Boltzmann equation in r2SCAN predicts that LiAgCdSnSe4 (Pc) (temperature: 300) has a Tr(κL)/3 at 300 K from DFT (r2SCAN) and the Boltzmann transport equation of 1.21 W/mK, a smallest principal value of the lattice thermal conductivity tensor at 300 K from the Boltzmann transport equation with r²SCAN of 1.07 W/mK, a max-to-min anisotropy ratio of the phonon thermal conductivity at 300 K from r²SCAN BTE calculations of 1.25, a mean relative phonon linewidth at 300 K (r2SCAN) of 3.4 % and a ratio of coherence conductivity κc to total lattice thermal conductivity κL at 300 K (BTE with the r2SCAN functional) of 7.47 %.
Boltzmann equation in r2SCAN gives orthorhombic MgGa2GeN4 (Pmn21) (temperature: 300) a Tr(κL)/3 at 300 K from DFT (r2SCAN) and the Boltzmann transport equation of 92.50 W/mK, a r2SCAN phonon thermal conductivity κph in the direction of poorest heat conduction at 300 K of 89.0 W/mK, a max-to-min anisotropy ratio of the phonon thermal conductivity at 300 K from r²SCAN BTE calculations of 1.08, an average phonon linewidth-to-frequency ratio at 300 K from the Boltzmann transport equation with r2SCAN of 0.43 % and a ratio of coherence conductivity κc to total lattice thermal conductivity κL at 300 K (BTE with the r2SCAN functional) of 0.17 %.
Boltzmann equation in r2SCAN gives orthorhombic SrZn2O3 (Pmn21) (temperature: 300) a Tr(κL)/3 at 300 K from DFT (r2SCAN) and the Boltzmann transport equation of 6.35 W/mK, a r2SCAN phonon thermal conductivity κph in the direction of poorest heat conduction at 300 K of 5.49 W/mK, a ratio of the largest to the smallest principal lattice thermal conductivity at 300 K calculated with r2SCAN of 1.45, a mean relative phonon linewidth at 300 K (r2SCAN) of 2.8 % and a ratio of coherence conductivity κc to total lattice thermal conductivity κL at 300 K (BTE with the r2SCAN functional) of 4.27 %.
Boltzmann equation in r2SCAN+rVV10 gives Zn2TeSe (P-4m2) (temperature: 300, grain: 1) a Tr(κL)/3 at 300 K from DFT (r2SCAN) and the Boltzmann transport equation of 13.11 W/mK, a smallest principal value of the lattice thermal conductivity tensor at 300 K from the Boltzmann transport equation with r²SCAN of 12.40 W/mK, a max-to-min anisotropy ratio of the phonon thermal conductivity at 300 K from r²SCAN BTE calculations of 1.09, an average phonon linewidth-to-frequency ratio at 300 K from the Boltzmann transport equation with r2SCAN of 1.12 %, a ratio of coherence conductivity κc to total lattice thermal conductivity κL at 300 K (BTE with the r2SCAN functional) of 0.44 % and a direction-averaged κL (r2SCAN, phonon BTE, 300 K, grain size 1 nm) of 0.475 W/mK.
Boltzmann equation in r2SCAN predicts that tetragonal HgZnTe2 (I-42d) (temperature: 300) has a Tr(κL)/3 at 300 K from DFT (r2SCAN) and the Boltzmann transport equation of 1.07 W/mK, a smallest principal value of the lattice thermal conductivity tensor at 300 K from the Boltzmann transport equation with r²SCAN of 1.03 W/mK, a max-to-min anisotropy ratio of the phonon thermal conductivity at 300 K from r²SCAN BTE calculations of 1.11, an average phonon linewidth-to-frequency ratio at 300 K from the Boltzmann transport equation with r2SCAN of 3.98 % and a ratio of coherence conductivity κc to total lattice thermal conductivity κL at 300 K (BTE with the r2SCAN functional) of 7.90 %.
Boltzmann equation in r2SCAN+rVV10 gives tetragonal HgZnGeTe4 (I-4) (temperature: 300) a Tr(κL)/3 at 300 K from DFT (r2SCAN) and the Boltzmann transport equation of 1.52 W/mK, a smallest principal value of the lattice thermal conductivity tensor at 300 K from the Boltzmann transport equation with r²SCAN of 1.48 W/mK, a max-to-min anisotropy ratio of the phonon thermal conductivity at 300 K from r²SCAN BTE calculations of 1.08, an average phonon linewidth-to-frequency ratio at 300 K from the Boltzmann transport equation with r2SCAN of 1.95 % and a ratio of coherence conductivity κc to total lattice thermal conductivity κL at 300 K (BTE with the r2SCAN functional) of 3.04 %.
Boltzmann equation in r2SCAN+rVV10 predicts that rhombohedral LuBiPo3 (R3m) (temperature: 300) has a Tr(κL)/3 at 300 K from DFT (r2SCAN) and the Boltzmann transport equation of 1.57 W/mK, a smallest principal value of the lattice thermal conductivity tensor at 300 K from r²SCAN with van der Waals interactions of 0.85 W/mK, a max-to-min anisotropy ratio of the phonon thermal conductivity at 300 K from r²SCAN BTE calculations of 2.26, a mean relative phonon linewidth at 300 K (dispersion-corrected r2SCAN) of 1.6 % and a ratio of coherence conductivity κc to total lattice thermal conductivity κL at 300 K (BTE with the r2SCAN functional) of 2.81 %.
Boltzmann equation in r2SCAN+rVV10 gives monoclinic Se5S (C2) (temperature: 300) a Tr(κL)/3 at 300 K from DFT (r2SCAN) and the Boltzmann transport equation of 1.49 W/mK, a smallest principal value of the lattice thermal conductivity tensor at 300 K from the Boltzmann transport equation with r²SCAN of 0.70 W/mK, a max-to-min anisotropy ratio of the phonon thermal conductivity at 300 K from r²SCAN BTE calculations of 4.25, an average phonon linewidth-to-frequency ratio at 300 K from the Boltzmann transport equation with r2SCAN of 3.00 % and a ratio of coherence conductivity κc to total lattice thermal conductivity κL at 300 K (BTE with the r2SCAN functional) of 7.00 %.
Boltzmann equation in r2SCAN+rVV10 predicts that orthorhombic NaAg3Si2O6 (Pca21) (temperature: 300) has a Tr(κL)/3 at 300 K from DFT (r2SCAN) and the Boltzmann transport equation of 1.12 W/mK, a smallest principal value of the lattice thermal conductivity tensor at 300 K from the Boltzmann transport equation with r²SCAN of 0.84 W/mK, a max-to-min anisotropy ratio of the phonon thermal conductivity at 300 K from r²SCAN BTE calculations of 1.85, a mean relative phonon linewidth at 300 K (dispersion-corrected r2SCAN) of 5.0 % and a relative coherence contribution to the lattice thermal conductivity at 300 K (dispersion-corrected r2SCAN) of 50 %.
Boltzmann equation in r2SCAN gives monoclinic Ga8O5(BO4)(BO3)3 (Cm) (temperature: 300, grain: 1) a Tr(κL)/3 at 300 K from DFT (r2SCAN) and the Boltzmann transport equation of 5.30 W/mK, a smallest principal value of the lattice thermal conductivity tensor at 300 K from the Boltzmann transport equation with r²SCAN of 3.98 W/mK, a max-to-min anisotropy ratio of the phonon thermal conductivity at 300 K from r²SCAN BTE calculations of 1.81, an average phonon linewidth-to-frequency ratio at 300 K from the Boltzmann transport equation with r2SCAN of 1.60 %, a ratio of coherence conductivity κc to total lattice thermal conductivity κL at 300 K (BTE with the r2SCAN functional) of 8.00 % and a direction-averaged κL (r2SCAN, phonon BTE, 300 K, grain size 1 nm) of 0.760 W/mK.
Boltzmann equation in r2SCAN+rVV10 gives tetragonal Mg5Bi2Sb8 (I4122) (temperature: 300) a Tr(κL)/3 at 300 K from DFT (r2SCAN) and the Boltzmann transport equation of 1.64 W/mK, a smallest principal value of the lattice thermal conductivity tensor at 300 K from the Boltzmann transport equation with r²SCAN of 1.55 W/mK, a max-to-min anisotropy ratio of the phonon thermal conductivity at 300 K from r²SCAN BTE calculations of 1.16, an average phonon linewidth-to-frequency ratio at 300 K from the Boltzmann transport equation with r2SCAN of 1.31 % and a ratio of coherence conductivity κc to total lattice thermal conductivity κL at 300 K (BTE with the r2SCAN functional) of 7.97 %.